Computed values

1. YIn₃Ge₄O₁₄ (R3̄m): HSE06 atomic volume 10.6 A^3/atom
2. Sr₂CeS₄ (Pbam): HSE06 theoretical band gap Eg 2.28 eV
3. KCuCoSe₃ (P2₁/m): r2SCAN Bader volume averaged over K sites 21.4 Å³, Bader volume averaged over Cu sites 12.7 Å³, Bader volume averaged over Co sites 10.5 Å³, Bader volume averaged over Se sites 28.4 Å³
4. Mg₃₀SnVO₃₂ (P4/mmm): r2SCAN+U effective mass of holes in the a–b plane 2.9 m_0, hole effective mass along the c axis 25 m_0
5. V₂Se₃Te (P6̄m2), in the unit cell of Mo₂Se₃Te: SCAN+rVV10 total magnetic moment per atom 0.34 μ_B/atom
6. V₃Mo₃Si₂ (Pmm2): r2SCAN ρλ along the worst axis 25.4 ×10⁻¹⁶ Ω m²
7. tetragonal silver thiogallate, (110) surface plane, outermost layer S, subsurface AgGa, from the bulk band edges: r2SCAN surface ionization energy 6.06 eV
8. ScNbSe₄ (P1̄), nonmagnetic calculation: r2SCAN+rVV10 theoretical band gap Eg 0.00 eV
9. Nb6MnRh (Pm-3), (211) surface, ending in 2 Nb over Nb2MnRh: r2SCAN surface energy 2.52 J m⁻²
10. MgCr₃(SO₄)₆ (R3): r2SCAN atomic volume 12.4 A^3/atom
11. gold(111)/Mg₄Nb₂O₉(0001) stack: r2SCAN+rVV10 with HSE06 band edges (remark: this method failed a lab check: a barrier's change between two metals on one substrate) n-SBH 2.83 eV, p-SBH 2.42 eV
12. NiMn₅Br₁₂ (C2/m): r2SCAN+U+rVV10 paramagnetic Curie–Weiss temperature -15 K
13. SrPt₂InGe (P2₁/m): r2SCAN ε″ (interband, 3 eV) 8.0, ε″ (interband, 5 eV) 5.9
14. CaNiSi₂ (R3̄m): r2SCAN ρλ along the worst axis 24.0 ×10⁻¹⁶ Ω m²
15. C₁₁H₁₄N₂O₂ (C2/c): HSE06 theoretical Eg^dir 5.29 eV, theoretical fundamental gap including spin–orbit effects 5.23 eV
16. LaAuIn5 (P4/mmm): r2SCAN occupation n_5s per In atom 1.2, DOS-weighted average of E − EF over occupied In 5s states -5.49 eV, occupation n_5p per In atom 1.9, DOS-weighted average of E − EF over occupied In 5p states -3.20 eV
17. PdNiCuIn (I4̄m2): PBEsol theoretical band gap Eg 0.00 eV
18. CuBO₂ (I4̄2d), n-type conduction: HSE06 + spin-orbit coupling Seebeck coefficient α for a doping density of 1e+18/cm³ at 600 K -498 uV/K, Seebeck coefficient α for a doping density of 1e+19/cm³ at 600 K -303 uV/K, Seebeck coefficient α for a doping density of 1e+20/cm³ at 600 K -128 uV/K
19. LaRuF₆ (Fm3̄m): r2SCAN ΔE to next VB (same spin) 0.00 eV
20. Cs₄PtAu₂ (Pnma): HSE06 theoretical band gap Eg 0.00 eV
21. MgBe₂Se₃ (Cc): G0W0@HSE06 lowest direct QP gap from one-shot GW starting from HSE06 4.84 eV, difference between the lowest direct and fundamental band gaps (E_dir − Eg) from G₀W₀ on top of HSE06 0.27 eV
22. BaGaSnH (P3m1), absolute temperature 600 K: r2SCAN lattice thermal conductivity κl in the absence of isotopic disorder 3.4 W m⁻¹ K⁻¹, heat capacity at constant volume (Cv) 1.56 MJ/(m³ K)
23. LiAm(CO₃)₂ (C2/c): r2SCAN shifted to the HSE06 gap photon energy at which the direct absorption coefficient reaches 1 μm⁻¹ 3.50 eV, theoretical excess of the optical onset over the energy gap 0.12 eV, photon energy at which the direct absorption coefficient reaches 10 μm⁻¹ 3.66 eV, direct optical absorption coefficient α at λ = 589 nm 0.00 per μm, maximum theoretical PV efficiency for a 0.5-micrometer-thick absorber (direct absorption only) 1.3 %
24. ScZrC (C2/m): r2SCAN N(EF) 0.64 per eV per atom